crystal & space group & system & method & remark & result \\
\hline
ClO$_3$Tl & R3m, #160 & conduction-band electrons & r²SCAN with spin–orbit coupling & - & Seebeck coefficient S at T = 600 K and doping concentration 1e+18 cm⁻³ -734 uV/K; Seebeck coefficient S at T = 600 K and doping concentration 1e+19 cm⁻³ -536 uV/K; Seebeck coefficient S at T = 600 K and doping concentration 1e+20 cm⁻³ -340 uV/K; Seebeck coefficient S at T = 600 K and doping concentration 1e+21 cm⁻³ -159 uV/K \\
Ga2CrMoO6 & C2/c & at 600 K & r²SCAN+U & - & lattice heat conductivity 11 W/(m·K); isotopically pure κ$_{ph}$ 12 W/(m·K); lattice thermal conductivity at a grain size of 100 nm 6.6 W/(m·K); lattice thermal diffusivity 3.4 mm²/s; isochoric heat capacity per unit volume 3.36 MJ/(m³ K); anharmonic linewidth/frequency (heat-capacity-weighted, %) 1.4 \\
AlGeO3 & P-31m & - & r²SCAN0 & - & theoretical min. direct gap 6.47 eV; mass density 4.29 g cm⁻³; E$_{hull}$ (compound itself excluded from the hull) 24 meV/atom \\
As$_8$Cd$_7$Sb$_8$Sn$_8$Zr & P1, #1 & - & r²SCAN+rVV10 & - & site magnetic moment (max.) 0.61 Bohr magnetons; μ$_{0M}$ 0.00 T; magnitude of the spin polarisation of the Fermi-level density of states 0.00 %; ferromagnetic stabilization energy relative to the lowest competing magnetic order -22 meV per magnetic atom \\
BaMgSi & Pnma, #62 & (001) facet, terminated by Ba over Si & r2SCAN meta-GGA & The ionisation energy lies outside the usual range, so it may be wrong & surface LUMO depth below the bulk conduction band minimum 0.22 eV; mean in-plane tensile surface stress 0.1 N/m \\
GaMn$_6$ScSn$_5$ & P$\bar{6}$m2, #187 & - & r2SCAN meta-GGA & - & density of states at the Fermi level with spin-orbit coupling 0.61 per eV per atom \\
Ni$_2$P$_4$Sr & Fddd, #70 & - & r2SCAN meta-GGA & - & electronic density of states at the Fermi level N(E$_F$) 0.34 per eV per atom \\
Na$_3$Cm$_2$(BO$_3$)$_3$ & Amm2, #38 & - & r2SCAN meta-GGA & - & M$_{tot}$ 0.00 μB per formula unit \\
CaLa$_4$Pt$_4$ & I4/m, #87 & - & r2SCAN meta-GGA & - & ε$_2$^inter(0.5 eV) 45; ε$_2$^inter(0.75 eV) 31; ε$_2$^inter(1 eV) 26; ε$_2$^inter(1.25 eV) 28; ε$_2$^inter(1.5 eV) 28; ε$_2$^inter(2 eV) 11 \\
Ba3MgNb2O9 & P-3m1 & N on O's site, site 3e at 0.5 0 0 & r²SCAN with HSE06 band edges & - & emission bandwidth at 300 K for electron capture by a center of charge 0 0.63 eV \\
Cs2Cu3InF12 & C2/m & - & r2SCAN meta-GGA & - & formation energy from the elements -2.36 eV/atom \\
Pb5STe4 & R-3m & +2.25% biaxial strain in the (11-20) plane, other dimensions held & DFT (PBEsol) & - & conduction-band effective mass 0.13 m0 \\